First-principles data

r2SCAN meta-GGA predicts that divanadium carbide (V2C) (P-3m1, #164) (T/K = 600) has a median vg (heat carriers, highest-κ direction) of 3.1 km s⁻¹ and a median relaxation time of heat-carrying phonons along the highest-κ direction of 12 ps.

r2SCAN meta-GGA predicts that KInTe2O6 (Pnma, #62) (T/K = 300) has a median vg (heat carriers, highest-κ direction) of 1.7 km s⁻¹ and a median relaxation time of heat-carrying phonons along the highest-κ direction of 5.6 ps.

r2SCAN+rVV10 predicts that SbOSe (C2) (at 300 K) has a median vg (heat carriers, highest-κ direction) of 1.4 km s⁻¹ and a median relaxation time of heat-carrying phonons along the highest-κ direction of 6.1 ps.

r2SCAN+rVV10 gives the cesium sodium scandium phosphide Cs2NaScP2 (Ibam, #72) (T/K = 300) a median speed of heat-carrying phonons along the lowest-κ direction of 1.3 km s⁻¹ and a median τph (heat carriers, lowest-κ direction) of 15 ps.

r2SCAN meta-GGA predicts that Sn2K2Si2O7 (P-3m1, #164) (T/K = 600) has a median speed of heat-carrying phonons along the lowest-κ direction of 2.1 km s⁻¹ and a median τph (heat carriers, lowest-κ direction) of 3.5 ps.

r2SCAN+U gives Ni2O5S (C2/m, #12) (T/K = 300) a median group speed of heat-conducting phonon modes of 3.0 km s⁻¹ and a τ_median of heat-conducting phonons of 3.3 ps.

r2SCAN+rVV10 predicts that the rubidium silver thorium selenide RbAgThSe3 (Cmcm, #63) (T/K = 300) has a median speed of heat-carrying phonons along the lowest-κ direction of 1.0 km s⁻¹ and a median τph (heat carriers, lowest-κ direction) of 22 ps.

r2SCAN+rVV10 predicts that the barium scandium aluminum sulfide Ba2ScAlS5 (Cmc2_1, #36) (T/K = 300) has a median vg (heat carriers, highest-κ direction) of 1.6 km s⁻¹ and a median relaxation time of heat-carrying phonons along the highest-κ direction of 8.5 ps.

r2SCAN+rVV10 gives scandium(III) telluride (Sc2Te3) (Immm, #71) (T/K = 300) a median speed of heat-carrying phonons along the lowest-κ direction of 1.5 km s⁻¹ and a median τph (heat carriers, lowest-κ direction) of 38 ps.

r2SCAN meta-GGA gives BeNa2B2O5 (C2/c, #15) (T/K = 300) a median vg (heat carriers, highest-κ direction) of 2.5 km s⁻¹ and a median relaxation time of heat-carrying phonons along the highest-κ direction of 2.6 ps.

r2SCAN meta-GGA gives the strontium dysprosium oxide SrDy2O4 (Pnma, #62) (T/K = 600) a median speed of heat-carrying phonons along the lowest-κ direction of 2.1 km s⁻¹ and a median τph (heat carriers, lowest-κ direction) of 7.0 ps.

r2SCAN meta-GGA predicts that the yttrium copper tungsten oxide YCuW2O8 (P2/c, #13) (T/K = 300) has a median vg (heat carriers, highest-κ direction) of 1.7 km s⁻¹ and a median relaxation time of heat-carrying phonons along the highest-κ direction of 2.8 ps.